* Li<sub>2</sub>HfF<sub>6</sub> (P-31m, #162), point defect S<sub>F</sub>: r2SCAN with HSE06 band edges (remark: further charges may be stable) unpaired electron number in the q = +3 state 0.00, unpaired electron number in the q = +2 state 1, unpaired electron number in the q = +1 state 0.00, unpaired electron number in the q = 0 state 1, unpaired electron number in the q = -1 state 0.00
* Sr<sub>3</sub>Au<sub>4</sub>Sn<sub>2</sub> (C2/m, #12): r2SCAN E<sub>f</sub> -0.76 eV/atom
* BaAlGe (P6<sub>3</sub>/mmc, #194): r2SCAN E<sub>f</sub> -0.57 eV/atom
* SrMg11Pt (C2/m), Ba substituting for Sr, 1 in 4: r2SCAN length of lattice vector a 5.723 Å, unit-cell parameter b 14.41 Å, unit-cell parameter c 7.788 Å, ⟨d⟩ from the doped site to its 20 NNs 3.761 Å, relative change in volume per atom 0.667 %
* CuBe<sub>2</sub>GaSe<sub>4</sub> (I-42m, #121): r2SCAN bulk-to-shear modulus ratio 1.78, v<sub>l</sub> 5.14 km s⁻¹, transverse speed of sound 2.91 km s⁻¹, average acoustic velocity 3.23 km s⁻¹, Θ<sub>D</sub> 358 K, amorphous limit of the lattice thermal conductivity 0.84 W/(m K)
* Cu<sub>2</sub>SiSe<sub>2</sub>S (Cmc2<sub>1</sub>, #36), T = 300 K: r2SCAN 3rd-order/2nd-order force ratio in percent for thermal displacements with classical statistics 22, 100 × τ<sub>4ph</sub>⁻¹/τ<sub>total</sub>⁻¹ for heat-carrying modes 13, wave-like tunneling share of κ<sub>L</sub> in percent 3
* Cs2Pd3USe6 (Fmmm): r2SCAN+rVV10 ρ 6.21 g/cm³
* Mn2IrGa (P4/mmm): r2SCAN Im ε<sub>inter</sub> at ħω = 0.5 eV 40, Im ε<sub>inter</sub> at ħω = 0.75 eV 35, Im ε<sub>inter</sub> at ħω = 1 eV 22, Im ε<sub>inter</sub> at ħω = 1.25 eV 24, Im ε<sub>inter</sub> at ħω = 1.5 eV 31, Im ε<sub>inter</sub> at ħω = 2 eV 20
* amorphous silver-tellurium-selenium (6 at.% Ag, 87 at.% Te and 7 at.% Se): r2SCAN+rVV10 (remark: a learned potential made the glass; its conductivities tend to be high) minimum thermal conductivity at 300 K (Cahill-Pohl model) 0.24 W/(m K), Cahill minimum lattice thermal conductivity κ<sub>min</sub> at high temperature 0.24 W/(m K), longitudinal wave velocity 2.25 km s⁻¹, shear wave speed 1.17 km s⁻¹
* Sc<sub>6</sub>P<sub>5</sub>Se (C2/m, #12): r2SCAN orbital-resolved DOS at E<sub>F</sub> for Sc 3d (eV⁻¹ per Sc atom) 0.28, orbital-resolved DOS at E<sub>F</sub> for P 3p (eV⁻¹ per P atom) 0.049, orbital-resolved DOS at E<sub>F</sub> for Se 4p (eV⁻¹ per Se atom) 0.040
* InGeTe<sub>4</sub> (Cmc2<sub>1</sub>, #36), pressure: 1.5 GPa: HSE06 calculated E<sub>g</sub> 0.00 eV
* Ga6PAs4Sb (Pmm2): MN12-SX calculated smallest valence-to-conduction band gap at the same k-point 1.033 eV
* VOF<sub>3</sub> (P2<sub>1</sub>/c, #14), T = 300 K: r2SCAN+rVV10 lattice contribution to the thermal conductivity parallel to a 3.3 W/(m K)
* LuScO<sub>3</sub> (R-3, #148): r2SCAN calculated minimum vertical gap between the valence and conduction bands 5.05 eV
* Sr2InPbP (P21/m): r2SCAN+rVV10 electric field gradient (EFG) V<sub>zz</sub> at indium nuclei 22.1 ×10²¹ V/m², electric field gradient asymmetry η at the indium nucleus 0.29, magnitude of the In quadrupole coupling constant 413 MHz, highest In NQR frequency 68.4 MHz, electric field gradient (EFG) V<sub>zz</sub> at lead nuclei -20.5 ×10²¹ V/m², electric field gradient asymmetry η at the lead nucleus 0.04
* C<sub>10</sub>H<sub>14</sub>O<sub>4</sub>Pt (P-1, #2), (001) plane strained biaxially by -0.5%: rVV10 (remark: doubtful) hole conductivity effective mass (directional harmonic mean) 2.243 m_e
* Mg2C (Fm-3m): HSE06+SOC intrinsic Seebeck coefficient at 900 K -396 μV/K
* B20 MnSi (P213), +2.25% biaxial strain in the (001) plane: v2-sregTM magnetic moment per atom 0.91 μB per atom; vs experiment: unstrained MnSi (B20, P213): saturation moment per atom 0.2 μB (spontaneous moment per Mn; helimagnetic in zero field)
* KLiMgSbP (P4/nmm), (101) surface: r2SCAN+rVV10 specific surface energy 0.56 J m⁻²
* Ba<sub>4</sub>HfTi<sub>3</sub>O<sub>12</sub> (I4mm, #107), hafnium 4f core state, reference: hafnium, in space group 194: r2SCAN binding energy relative to the valence band maximum 13.93 eV, shift in binding energy -0.27 eV, initial-state CLS -2.02 eV, final-state contribution to the core-level shift 1.75 eV
* Th<sub>2</sub>S<sub>5</sub> (Pbcn, #60): r2SCAN pressure derivative of the band gap -21.1 meV/GPa, calculated derivative of the band gap with respect to ln V 2.15 eV, calculated direct band gap deformation potential ∂E<sub>g</sub>,dir/∂ln V 2.06 eV, modulus of hydrostatic compression 102 GPa
* CS<sub>2</sub> (Pa-3, #205): LDA effective mass of electrons 1.60 m_e
* YSbO<sub>4</sub> (I4<sub>1</sub>/a, #88): r2SCAN+D3(BJ) ε<sub>s</sub> 25.4
* RbFeCl4 (Pnma): r2SCAN+U+rVV10 and HSE06 (remark: has imaginary modes) optical permittivity ε<sub>opt</sub> 2.74, refractive index 1.66, Δn 0.009, below-bandgap Fresnel reflectance 0.061, electronic polarisability 15.7 Å³ per formula unit, highest infrared-active longitudinal optical mode frequency 418 1/cm